At the r²SCAN level, PdAuZn4 [No. 12] shows a bulk resistivity times mean free path along the axis where the product is largest of 9.87 ×10⁻¹⁶ Ω m².

According to r²SCAN, MnCo3P4 [Pm] has a bulk resistivity times mean free path along the axis where the product is largest of 44.8 ×10⁻¹⁶ Ω m² and a spin polarization P of the electric current of 47 %.